First-principles data

kesterite-type CZGeSe | HSE06 + SOC | Seebeck coefficient at zero doping and T = 600 K -534 μV K⁻¹ | Seebeck coefficient at zero doping and T = 900 K -308 μV K⁻¹